First-principles data

## Ac2BrF5 (space group P-3, trigonal)
r²SCAN+rVV10 results
EST (hole): 0.98 eV
position of the hole polaron level relative to the valence band edge: 2.55 eV

## rubidium hexafluoroantimonate (space group R-3, rhombohedral)
DFT (r2SCAN) results
EST (hole): 1.59 eV
position of the hole polaron level relative to the valence band edge: 4.19 eV

## Cs3ScICl5 (space group C2/c, monoclinic)
r²SCAN+rVV10 results
EST (hole): 0.79 eV
position of the hole polaron level relative to the valence band edge: 2.15 eV

## ordered Cs0.5Li0.5Br (space group P4/nmm, tetragonal)
r²SCAN+rVV10 results
EST (hole): 0.89 eV
position of the hole polaron level relative to the valence band edge: 2.54 eV
hole hopping activation energy Ea: 0.11 eV